First-principles data

| crystal | symmetry | functional | r²SCANh bandgap Eg [eV] | Eg,dir − Eg (r2SCANh) [eV] |
|---|---|---|---|---|
| monoclinic O7 Si2 Ti2 | P21/c | r²SCANh | 2.44 | 0.04 |